DFT results

Q: What does optB86b-vdW give for ClIO2Tb2 in No. 99 (remark: 4f moments left out)?
A: The total magnetic moment per area of an isolated single layer is 0 μB per nm².